Calculated properties

- ordered YSb0.2P0.8 (Immm), [010]–[001] shear strain: +2.25%: DFT-PBEsol lowest q = 0 optical phonon frequency ν_opt (minus sign if imaginary) 71.94 cm-1
- VPt6Al (P4/mmm): r2SCAN + SOC E_MCA 1.2 meV per magnetic atom
- marcasite-type iron diselenide: r2SCAN+D4 spin magnetic moment of Fe 0.00 μB
- Ga2TlRbCl8 (R-3): r2SCAN+rVV10 average electron effective mass 0.90 m0
- IrNiZr2 (Pmn2_1): DFT (r2SCAN) (remark: metallic, and in good metals electrons carry most of the heat) Pugh's ductility index (B/G) 4.29, longitudinal wave speed cL 4.58 km/s, transverse acoustic velocity 1.93 km/s, average sound speed v_avg 2.18 km/s, TD 250 K, minimal lattice thermal conductivity (k_min) 0.69 W m-1 K-1
- RhNi3Ge2 (Pmc2_1): DFT (r2SCAN) electric field gradient (EFG) Vzz at rhodium nuclei -1.69 ×10²¹ V/m², η of the EFG at Rh 0.53
- NiRhHf2 (P4/mmm): HISS lowest q = 0 optical phonon frequency ν_opt (minus sign if imaginary) 71.84 cm-1
- PtPdIr (P4/nmm): r2SCAN+rVV10 width of the spectral range with hyperbolic behavior 0.00 eV, chroma 3, L* 90, CIELAB a* 1, CIELAB yellow-blue coordinate b* 3, lowest principal plasma energy 5.64 eV
- Fe6GeB2 (Immm): DFT (r2SCAN) plasma frequency 3.65 eV, Fermi-surface rms average of vF 3.04 ×10⁵ m/s, ρλ 14.5 ×10⁻¹⁶ Ω m², min. plasma freq. 3.35 eV, maximum plasma frequency 4.01 eV, electrical resistivity times electron mean free path (ρ·λ) for transport along the best axis 12.7 ×10⁻¹⁶ Ω m²
- TlLiSiF6 (P312): DFT (r2SCAN) average electron effective mass 0.92 m0
- Nb2TiO6 (P4_2/mnm): r2SCAN+U theoretical VBM–CBM gap 0.00 eV
- AgRu4Hf5 (P4/mmm): DFT (r2SCAN) nearest-neighbour Hf–Ru distance 2.79 Å, nearest-neighbour Hf–Ag distance 2.97 Å